Simulation summary

DFT (r2SCAN) predicts that trigonal BiB₂O₄F in P3₂ (at 600 K) has a lattice thermal conductivity of 1.7 W/(m K), an isotopically pure lattice thermal conductivity of 1.7 W/(m K), a lattice thermal conductivity in 100 nm grains of 1.5 W/(m K), a lattice thermal diffusivity of 0.51 mm²/s, an isochoric heat capacity of 3.30 MJ/(m³ K) and a heat capacity weighted anharmonic linewidth percent of frequency of 4.1.

r2SCAN+rVV10 shifted to the HSE06 gap predicts that KTl2YBr6 in R3 has a refractive index at long wavelengths of 1.89, an electronic permittivity of 3.57, a refractive index at 589 nm of 1.95, a birefringence at long wavelengths of 0.039, a birefringence at 589 nm of 0.045 and a Abbe number of 22.

DFT (r2SCAN) gives monoclinic La₂YSc in C2/m a cohesive energy of 3.94 eV/atom and a density of 5.28 g/cm³.

PET-OMat-S (machine-learned potential) gives orthorhombic Cd₆Se₄TeS in C222 a volume of 30.2 Å³ per atom.

r2SCAN+rVV10 with HSE06 band edges gives a Se-site vacancy in triclinic ZnIn₂Te₃Se in P1 (in the growth that favours it most) (remark: further charges may be stable) a formation energy with Fermi level at valence band top (charge +2) of 1.25 eV, a formation energy with Fermi level at valence band top (charge +1) of 1.78 eV, a formation energy with Fermi level at valence band top (charge 0) of 1.52 eV, a formation energy with Fermi level at valence band top (charge -1) of 3.04 eV, a formation energy with Fermi level at valence band top (charge -2) of 4.40 eV and a formation energy with Fermi level at valence band top (charge -3) of 6.83 eV.

PET-OMat-S (machine-learned potential) predicts that tetragonal Sc₃AuIn₂ in P4/mmm has an elastic constant C44 of 54.03 GPa, a Poisson's ratio (Hill average) of 0.288, a longitudinal speed of sound in a polycrystal of 4.112 km/s, a transverse speed of sound in a polycrystal of 2.242 km/s and an elastic Debye temperature of 266.6 K.

r2SCAN+rVV10 predicts that tetragonal Ni₅SiS₂ in I4/mmm has a formation energy of -0.47 eV per atom.

HSE06 + spin-orbit coupling gives mobile electrons in β-Li₂SO₄ a Seebeck coefficient at 600 K (doping 1e+18 per cm³) of -524 μV/K, a Seebeck coefficient at 600 K (doping 1e+19 per cm³) of -328 μV/K and a Seebeck coefficient at 600 K (doping 1e+20 per cm³) of -148 μV/K.

r2SCAN+rVV10 gives monoclinic GeTaF₇ in P2₁/m a mean Bader basin volume (Ge) of 16.0 Å³, a mean Bader basin volume (Ta) of 8.6 Å³ and a mean Bader basin volume (F) of 13.1 Å³.

DFT (r2SCAN) gives BaZrO3 in Imma an electron Frohlich coupling of 2.27, an electron polaron binding of 162 meV, an electron polaron mass of 0.89 m_e, a hole Frohlich coupling of 4.06, a hole polaron binding of 299 meV and a hole polaron mass of 5.5 m_e.

DFT (PBEsol) predicts that orthorhombic Os₂Fe₄GaSn in Amm2 (+2.4% biaxial strain in the (010) plane) has a density of states within about 0.2 eV of the Fermi level of 0.934 states/eV per atom, a spin polarisation near the Fermi level of -7.06 %, a largest spin moment on one atom of 2.323 μB, an energy relative to the unstrained cell of 15.29 meV/atom and a mean in-plane stress, positive in tension of 7.657 GPa.

PBEsol + spin-orbit coupling predicts that TiPt8 in I4/mmm has a resistivity rise at 300 K of 0.35 % per K, a resistivity at 77 K of 3.1 μΩ cm, a resistivity of 8nm wire along best of three axes at 300 K of 24 μΩ cm, a current weighted mean free path at 300 K of 6.0 nm, a Drude lifetime at 300 K of 13 fs and an electronic thermal conductivity by Wiedemann Franz at 300 K of 43 W/(m K).